Computed values

crystal, space group, case, functional, result
Y2MgZrO, P4/mmm, -, DFT-r2SCAN, ⟨V_Bader⟩(Y) 20.4 Å^3; ⟨V_Bader⟩(Mg) 14.2 Å^3; ⟨V_Bader⟩(Zr) 37.6 Å^3; ⟨V_Bader⟩(O) 12.3 Å^3
Sr8Cu3In4N5, Immm, "(001) surface, ending in In over 2 In (out of CuIn2N) and In", DFT-r2SCAN, work function 4.10 eV